Simulation summary

| formula | theory | ideal work of separation (W$_{sep}$) [J/m2] | minimum distance across the interface d$_{min}$ [Å] | ΔΦ (film relative to the substrate) [eV] |
|---|---|---|---|---|
| Mo$_5$Si$_3$(100)/VB(010) | r2SCAN+rVV10 | 4.85 | 2.33 | 0.239 |
| TmMg(110)/Co$_2$AlSi$_2$(11$\bar{2}$0) | r2SCAN+rVV10 | 3.00 | 2.45 | -1.22 |